DFT results

With GGA-PBEsol, we obtain for tetragonal CaTc₂Si₂ (I4/mmm, No. 139) a unit cell volume (Z = 2) of 169.4 Å³. Calculations on AuPd4In (P3m1) with PET-OMAD-S (machine-learned potential) yield a volume of the conventional unit cell of 95.62 Å³ and a number of formula units Z of 1.